Compound, Space group, System, Functional, Remark, Result
triclinic Ca2O8Se3, P-1, p-type carriers, HSE06 with spin–orbit coupling, "The holes are so heavy that they may hop rather than move in bands, which the calculation assumes", thermoelectric power (TEP) at 900 K with doping of 1e+18 per cubic centimetre 809 μV K⁻¹; thermoelectric power (TEP) at 900 K with doping of 1e+19 per cubic centimetre 610 μV K⁻¹; thermoelectric power (TEP) at 900 K with doping of 1e+20 per cubic centimetre 412 μV K⁻¹; thermoelectric power (TEP) at 900 K with doping of 1e+21 per cubic centimetre 214 μV K⁻¹
orthorhombic ordered CdTe0.75S0.25, Pmm2, p-type carriers, r2SCAN with spin–orbit coupling, "The undoped crystal's own electrons and holes change the coefficient by 10 μV/K or more up to 10¹⁸ per cm³ at 900 K, and the second set's often at heavier doping and lower temperature too. Those values hang on the gap, and on giving electrons and holes the same relaxation time. r2SCAN usually makes a gap too narrow. HSE06 gives these bands a gap of 1.15 eV", thermoelectric power (TEP) at 900 K with doping of 1e+18 per cubic centimetre 516 μV K⁻¹; thermoelectric power (TEP) at 900 K with doping of 1e+19 per cubic centimetre 420 μV K⁻¹; thermoelectric power (TEP) at 900 K with doping of 1e+20 per cubic centimetre 233 μV K⁻¹; thermoelectric power (TEP) at 900 K with doping of 1e+21 per cubic centimetre 83 μV K⁻¹
B2 OsTi, -, p-type carriers, HSE06 with spin–orbit coupling, -, thermoelectric power (TEP) at 900 K with doping of 1e+18 per cubic centimetre 1 μV K⁻¹; thermoelectric power (TEP) at 900 K with doping of 1e+19 per cubic centimetre 1 μV K⁻¹; thermoelectric power (TEP) at 900 K with doping of 1e+20 per cubic centimetre 1 μV K⁻¹; thermoelectric power (TEP) at 900 K with doping of 1e+21 per cubic centimetre 9 μV K⁻¹
triclinic Nb2Se9, P-1, p-type carriers, r2SCAN with spin–orbit coupling, "The undoped crystal's own electrons and holes change the coefficient by 10 μV/K or more up to 10¹⁸ per cm³ at 600 K and up to 10¹⁹ at 900 K, and the second set's often at heavier doping and lower temperature too. Those values, of which some even have their sign reversed, hang on the gap, and on giving electrons and holes the same relaxation time. r2SCAN usually makes a gap too narrow. HSE06 gives these bands a gap of 1.48 eV", thermoelectric power (TEP) at 900 K with doping of 1e+18 per cubic centimetre -334 μV K⁻¹; thermoelectric power (TEP) at 900 K with doping of 1e+19 per cubic centimetre 250 μV K⁻¹; thermoelectric power (TEP) at 900 K with doping of 1e+20 per cubic centimetre 363 μV K⁻¹; thermoelectric power (TEP) at 900 K with doping of 1e+21 per cubic centimetre 166 μV K⁻¹
orthorhombic Ag3S2Se2V, Cmm2, p-type carriers, HSE06 with spin–orbit coupling, -, thermoelectric power (TEP) at 900 K with doping of 1e+18 per cubic centimetre 708 μV K⁻¹; thermoelectric power (TEP) at 900 K with doping of 1e+19 per cubic centimetre 510 μV K⁻¹; thermoelectric power (TEP) at 900 K with doping of 1e+20 per cubic centimetre 318 μV K⁻¹; thermoelectric power (TEP) at 900 K with doping of 1e+21 per cubic centimetre 143 μV K⁻¹
PtSe2, R-3m, holes, r2SCAN with spin–orbit coupling, "The undoped crystal's own electrons and holes change the coefficient by 10 μV/K or more up to 10¹⁹ per cm³ at 300 K, up to 10²⁰ at 600 K and up to 10²⁰ at 900 K, and the second set's often at heavier doping and lower temperature too. Those values, of which some even have their sign reversed, hang on the gap, and on giving electrons and holes the same relaxation time. r2SCAN usually makes a gap too narrow. HSE06 gives these bands a gap of 0.46 eV", thermoelectric power (TEP) at 900 K with doping of 1e+18 per cubic centimetre -129 μV K⁻¹; thermoelectric power (TEP) at 900 K with doping of 1e+19 per cubic centimetre -116 μV K⁻¹; thermoelectric power (TEP) at 900 K with doping of 1e+20 per cubic centimetre 19 μV K⁻¹; thermoelectric power (TEP) at 900 K with doping of 1e+21 per cubic centimetre 89 μV K⁻¹
alpha-AlC2Ti3, -, p-type carriers, HSE06 with spin–orbit coupling, -, thermoelectric power (TEP) at 900 K with doping of 1e+18 per cubic centimetre 12 μV K⁻¹; thermoelectric power (TEP) at 900 K with doping of 1e+19 per cubic centimetre 12 μV K⁻¹; thermoelectric power (TEP) at 900 K with doping of 1e+20 per cubic centimetre 12 μV K⁻¹; thermoelectric power (TEP) at 900 K with doping of 1e+21 per cubic centimetre 15 μV K⁻¹
monoclinic CaSc2Se4, P2/m, CB electrons, r2SCAN with spin–orbit coupling, "The undoped crystal's own electrons and holes change the coefficient by 10 μV/K or more up to 10¹⁸ per cm³ at 900 K, and the second set's often at heavier doping and lower temperature too. Those values hang on the gap, and on giving electrons and holes the same relaxation time. r2SCAN usually makes a gap too narrow. HSE06 gives these bands a gap of 1.42 eV", thermoelectric power (TEP) at 900 K with doping of 1e+18 per cubic centimetre -571 μV K⁻¹; thermoelectric power (TEP) at 900 K with doping of 1e+19 per cubic centimetre -449 μV K⁻¹; thermoelectric power (TEP) at 900 K with doping of 1e+20 per cubic centimetre -260 μV K⁻¹; thermoelectric power (TEP) at 900 K with doping of 1e+21 per cubic centimetre -108 μV K⁻¹
tetragonal CaH4Rb2, I4/mmm, p-type carriers, HSE06 with spin–orbit coupling, -, thermoelectric power (TEP) at 900 K with doping of 1e+18 per cubic centimetre 812 μV K⁻¹; thermoelectric power (TEP) at 900 K with doping of 1e+19 per cubic centimetre 614 μV K⁻¹; thermoelectric power (TEP) at 900 K with doping of 1e+20 per cubic centimetre 415 μV K⁻¹; thermoelectric power (TEP) at 900 K with doping of 1e+21 per cubic centimetre 218 μV K⁻¹
MgGaAlSe4, I-4, holes, HSE06 with spin–orbit coupling, -, thermoelectric power (TEP) at 900 K with doping of 1e+18 per cubic centimetre 744 μV K⁻¹; thermoelectric power (TEP) at 900 K with doping of 1e+19 per cubic centimetre 546 μV K⁻¹; thermoelectric power (TEP) at 900 K with doping of 1e+20 per cubic centimetre 350 μV K⁻¹; thermoelectric power (TEP) at 900 K with doping of 1e+21 per cubic centimetre 169 μV K⁻¹
monoclinic C4H5AgN2, P21/c, p-type carriers, r2SCAN with spin–orbit coupling, -, thermoelectric power (TEP) at 900 K with doping of 1e+18 per cubic centimetre 771 μV K⁻¹; thermoelectric power (TEP) at 900 K with doping of 1e+19 per cubic centimetre 572 μV K⁻¹; thermoelectric power (TEP) at 900 K with doping of 1e+20 per cubic centimetre 374 μV K⁻¹; thermoelectric power (TEP) at 900 K with doping of 1e+21 per cubic centimetre 175 μV K⁻¹
AgAlSiS4, I-4, electrons, r2SCAN with spin–orbit coupling, -, thermoelectric power (TEP) at 900 K with doping of 1e+18 per cubic centimetre -695 μV K⁻¹; thermoelectric power (TEP) at 900 K with doping of 1e+19 per cubic centimetre -497 μV K⁻¹; thermoelectric power (TEP) at 900 K with doping of 1e+20 per cubic centimetre -307 μV K⁻¹; thermoelectric power (TEP) at 900 K with doping of 1e+21 per cubic centimetre -143 μV K⁻¹
YRh3C, Pm-3m, holes, r2SCAN with spin–orbit coupling, "The undoped crystal's own electrons and holes change the coefficient by 10 μV/K or more up to 10²⁰ per cm³ at 300 K, up to 10²¹ at 600 K and up to 10²¹ at 900 K, and the second set's often at heavier doping and lower temperature too. Those values, of which some even have their sign reversed, hang on the overlap, and on giving electrons and holes the same relaxation time. r2SCAN can close a real gap. HSE06 gives these bands no gap", thermoelectric power (TEP) at 900 K with doping of 1e+18 per cubic centimetre -5 μV K⁻¹; thermoelectric power (TEP) at 900 K with doping of 1e+19 per cubic centimetre -5 μV K⁻¹; thermoelectric power (TEP) at 900 K with doping of 1e+20 per cubic centimetre -1 μV K⁻¹; thermoelectric power (TEP) at 900 K with doping of 1e+21 per cubic centimetre 34 μV K⁻¹
orthorhombic Br3CsPb, -, p-type carriers, r2SCAN with spin–orbit coupling, -, thermoelectric power (TEP) at 900 K with doping of 1e+18 per cubic centimetre 776 μV K⁻¹; thermoelectric power (TEP) at 900 K with doping of 1e+19 per cubic centimetre 578 μV K⁻¹; thermoelectric power (TEP) at 900 K with doping of 1e+20 per cubic centimetre 379 μV K⁻¹; thermoelectric power (TEP) at 900 K with doping of 1e+21 per cubic centimetre 182 μV K⁻¹
forsterite (Mg2O4Si), Pnma, CB electrons, r2SCAN with spin–orbit coupling, -, thermoelectric power (TEP) at 900 K with doping of 1e+18 per cubic centimetre -528 μV K⁻¹; thermoelectric power (TEP) at 900 K with doping of 1e+19 per cubic centimetre -332 μV K⁻¹; thermoelectric power (TEP) at 900 K with doping of 1e+20 per cubic centimetre -152 μV K⁻¹
rhombohedral BiS3Sc, R3c, CB electrons, HSE06 with spin–orbit coupling, -, thermoelectric power (TEP) at 900 K with doping of 1e+18 per cubic centimetre -660 μV K⁻¹; thermoelectric power (TEP) at 900 K with doping of 1e+19 per cubic centimetre -462 μV K⁻¹; thermoelectric power (TEP) at 900 K with doping of 1e+20 per cubic centimetre -268 μV K⁻¹; thermoelectric power (TEP) at 900 K with doping of 1e+21 per cubic centimetre -95 μV K⁻¹
Sn2B2O5, P1, holes, r2SCAN with spin–orbit coupling, "The holes are so heavy that they may hop rather than move in bands, which the calculation assumes", thermoelectric power (TEP) at 900 K with doping of 1e+18 per cubic centimetre 764 μV K⁻¹; thermoelectric power (TEP) at 900 K with doping of 1e+19 per cubic centimetre 566 μV K⁻¹; thermoelectric power (TEP) at 900 K with doping of 1e+20 per cubic centimetre 367 μV K⁻¹; thermoelectric power (TEP) at 900 K with doping of 1e+21 per cubic centimetre 161 μV K⁻¹
cubic Co4CuGaS8, F-43m, CB electrons, HSE06 with spin–orbit coupling, -, thermoelectric power (TEP) at 900 K with doping of 1e+18 per cubic centimetre -784 μV K⁻¹; thermoelectric power (TEP) at 900 K with doping of 1e+19 per cubic centimetre -586 μV K⁻¹; thermoelectric power (TEP) at 900 K with doping of 1e+20 per cubic centimetre -389 μV K⁻¹; thermoelectric power (TEP) at 900 K with doping of 1e+21 per cubic centimetre -197 μV K⁻¹
NbRuSb half-Heusler, -, CB electrons, r2SCAN with spin–orbit coupling, "The undoped crystal's own electrons and holes change the coefficient by 10 μV/K or more up to 10¹⁸ per cm³ at 600 K and up to 10¹⁹ at 900 K, and the second set's often at heavier doping and lower temperature too. Those values hang on the gap, and on giving electrons and holes the same relaxation time. HSE06 gives these bands a gap of 1.00 eV", thermoelectric power (TEP) at 900 K with doping of 1e+18 per cubic centimetre -127 μV K⁻¹; thermoelectric power (TEP) at 900 K with doping of 1e+19 per cubic centimetre -280 μV K⁻¹; thermoelectric power (TEP) at 900 K with doping of 1e+20 per cubic centimetre -215 μV K⁻¹; thermoelectric power (TEP) at 900 K with doping of 1e+21 per cubic centimetre -105 μV K⁻¹
rhombohedral Ba3Lu4O9, R3, CB electrons, HSE06 with spin–orbit coupling, -, thermoelectric power (TEP) at 900 K with doping of 1e+18 per cubic centimetre -612 μV K⁻¹; thermoelectric power (TEP) at 900 K with doping of 1e+19 per cubic centimetre -416 μV K⁻¹; thermoelectric power (TEP) at 900 K with doping of 1e+20 per cubic centimetre -235 μV K⁻¹; thermoelectric power (TEP) at 900 K with doping of 1e+21 per cubic centimetre -108 μV K⁻¹
orthorhombic AsAuSe, Pca21, CB electrons, HSE06 with spin–orbit coupling, -, thermoelectric power (TEP) at 900 K with doping of 1e+18 per cubic centimetre -231 μV K⁻¹; thermoelectric power (TEP) at 900 K with doping of 1e+19 per cubic centimetre -359 μV K⁻¹; thermoelectric power (TEP) at 900 K with doping of 1e+20 per cubic centimetre -190 μV K⁻¹; thermoelectric power (TEP) at 900 K with doping of 1e+21 per cubic centimetre -80 μV K⁻¹
orthorhombic Ca4N2S, Cmcm, p-type carriers, r2SCAN with spin–orbit coupling, -, thermoelectric power (TEP) at 900 K with doping of 1e+18 per cubic centimetre 740 μV K⁻¹; thermoelectric power (TEP) at 900 K with doping of 1e+19 per cubic centimetre 547 μV K⁻¹; thermoelectric power (TEP) at 900 K with doping of 1e+20 per cubic centimetre 350 μV K⁻¹; thermoelectric power (TEP) at 900 K with doping of 1e+21 per cubic centimetre 165 μV K⁻¹
Ga2TaSbO8, Cmmm, electrons, HSE06 with spin–orbit coupling, -, thermoelectric power (TEP) at 900 K with doping of 1e+18 per cubic centimetre -667 μV K⁻¹; thermoelectric power (TEP) at 900 K with doping of 1e+19 per cubic centimetre -469 μV K⁻¹; thermoelectric power (TEP) at 900 K with doping of 1e+20 per cubic centimetre -277 μV K⁻¹; thermoelectric power (TEP) at 900 K with doping of 1e+21 per cubic centimetre -111 μV K⁻¹
monoclinic CdCu2SeSnTe3, Cm, p-type carriers, r2SCAN with spin–orbit coupling, "The undoped crystal's own electrons and holes change the coefficient by 10 μV/K or more up to 10¹⁹ per cm³ at 300 K, up to 10²⁰ at 600 K and up to 10²⁰ at 900 K, and the second set's often at heavier doping and lower temperature too. Those values, of which some even have their sign reversed, hang on the gap, and on giving electrons and holes the same relaxation time. r2SCAN usually makes a gap too narrow. HSE06 gives these bands a gap of 0.51 eV", thermoelectric power (TEP) at 900 K with doping of 1e+18 per cubic centimetre -43 μV K⁻¹; thermoelectric power (TEP) at 900 K with doping of 1e+19 per cubic centimetre -19 μV K⁻¹; thermoelectric power (TEP) at 900 K with doping of 1e+20 per cubic centimetre 152 μV K⁻¹; thermoelectric power (TEP) at 900 K with doping of 1e+21 per cubic centimetre 114 μV K⁻¹